First-principles data

anatase TiO2, Si_i defect
functional: DD-RSH-CAM
transition level above valence band (+4/+3): 4.10 eV

LaMgCuSi2 [I-4m2]
functional: DFT-r2SCAN
states at the Fermi level per eV per atom of its element (La 5d): 0.50
states at the Fermi level per eV per atom of its element (La 4f): 0.11
states at the Fermi level per eV per atom of its element (Cu 3d): 0.089
states at the Fermi level per eV per atom of its element (Si 3p): 0.24

NiPt4Ga [Cmmm, orthorhombic]
functional: DFT-r2SCAN
log moment slope with log volume: 0.82
hydrostatic bulk modulus: 238 GPa

Ti3ZnAl3Si2 [P-62m, hexagonal]
functional: DFT-HSE06
remark: doubtful: it includes the strain energy of another functional's geometry
energy of formation: -0.40 eV/atom

CdGaSbSe [R3m, rhombohedral], V_Sb defect
functional: r2SCAN+rVV10 with HSE06 band edges
remark: further charges may be stable
emission width at 300 K (hole capture at charge -3): 0.21 eV

Cr(Se2O5)(HSeO3) [Pnma, orthorhombic]
functional: r2SCAN+U
distance to the next valence band of its spin: 0.10 eV

Pd5Au6 [Cmmm, orthorhombic]
functional: DFT-r2SCAN
unscreened plasma energy of free electrons: 4.84 eV
least unscreened plasma energy over polarisations: 4.60 eV
plasmonic quality −ε1/ε2 at 633 nm: 0.41
sunlight absorbed by an opaque piece: 36 %
daylight through a 10 nm film: 29 %
width of hyperbolic range: 0.00 eV

ZrRu3Si2 [P6/mmm, hexagonal]
functional: DFT-r2SCAN
elastic constant C33: 375.1 GPa
elastic constant C44: 122.3 GPa
Poisson's ratio (Hill average): 0.294
longitudinal speed of sound in a polycrystal: 6.698 km/s
transverse speed of sound in a polycrystal: 3.620 km/s
elastic Debye temperature: 485.3 K